At the PBEsol level, Cu4P2O9 (Pnma) (remark: doubtful) shows a cell volume (60 atoms) of 680.5 Å³ and a volume per atom of 11.34 Å³.
At the LDA level, Na4Ag2SbAs (Amm2) shows a cell volume (16 atoms) of 359.7 Å³ and a volume per atom of 22.48 Å³.
At the r2SCAN level, lead(II) molybdate (PbMoO4) (I41/amd) shows a cell volume of 411.8 Å³ and a number of atoms in the cell of 24.
According to PBE, marcasite-type osmium diantimonide has a cell volume of 132.5 Å³ and a number of formula units Z of 2.
According to HSE06, La3ZnIn2 (P4/mmm) has a cell volume (Z = 1) of 178.0 Å³ and a volume per atom of 29.67 Å³.
At the r2SCAN level, aluminum orthovanadate (AlVO4) (Imma) shows a cell volume (Z = 4) of 229.0 Å³ and a volume per atom of 9.540 Å³.
At the r2SCAN level, ZrAu (P4/mmm) shows a cell volume (2 atoms) of 39.32 Å³.
According to r2SCAN+D3(BJ), cadmium(II) telluride (CdTe) has a cell volume (8 atoms) of 277.5 Å³.
At the r2SCAN level, gadolinium hafnium oxide (Gd2HfO5) (Cmcm) shows a cell volume of 512.6 Å³ and a number of atoms in the cell of 32.
According to r2SCAN, ZrMn2FeIr4 intermetallic (I4/mmm) has a cell volume (Z = 2) of 237.8 Å³.
At the r2SCAN level, K2Pt2In intermetallic (Immm) shows a cell volume of 264.7 Å³ and a number of formula units Z of 2.
At the HSE12 level, Zr6AgIn (Pm-3) shows a cell volume of 175.1 Å³, a number of formula units Z of 1 and a volume per atom of 21.89 Å³.
According to SevenNet-0 (machine-learned potential), LaRhZn intermetallic (P-62m) has a cell volume (9 atoms) of 189.6 Å³.
At the HSE06 level, AuSbAs (P3m1) shows a cell volume (3 atoms) of 65.64 Å³.
According to PET-MAD-S 1.6+D3(BJ) (machine-learned potential), germanium(IV) bromide (GeBr4) (C2/c) has a cell volume of 686.2 Å³ and a number of atoms in the cell of 20.
According to EAM (force field), Ti3MoCu2 intermetallic (P4/mmm) (remark: doubtful: it relaxed to a cell whose proportions differ from the given one's by over 8%) has a cell volume of 92.49 Å³, a number of atoms in the cell of 6 and a volume per atom of 15.42 Å³.
At the r2SCAN level, copper sulfide (Cu7S4) (P-43m) shows a cell volume of 162.5 Å³, a number of formula units Z of 1 and a volume per atom of 14.77 Å³.
At the PET-OMAD-S (machine-learned potential) level, indium(II) sulfide (InS) (Fm-3m) shows a cell volume (8 atoms) of 175.7 Å³ and a volume per atom of 21.97 Å³.
According to r2SCAN, cesium strontium trifluoride (CsSrF3) (R-3c) has a cell volume (hexagonal axes) of 643.2 Å³ and a number of formula units Z of 6.
According to r2SCAN, NbRh3 (Pm-3m) has a cell volume of 57.84 Å³ and a number of atoms in the cell of 4.
According to PET-OMat-S (machine-learned potential), InAl3P2As2 (Pmm2) has a cell volume of 187.7 Å³, a number of formula units Z of 1 and a volume per atom of 23.46 Å³.
At the r2SCAN level, thulium telluride (Tm8Te) (P-62m) shows a cell volume (Z = 1) of 265.4 Å³ and a volume per atom of 29.49 Å³.
According to r2SCAN, calcium beryllium oxide (CaBeO2) (I-42d) has a cell volume (16 atoms) of 161.6 Å³.
According to PBEsol, Hf2CoPd2Si4 (Imm2) has a cell volume of 296.7 Å³ and a number of formula units Z of 2.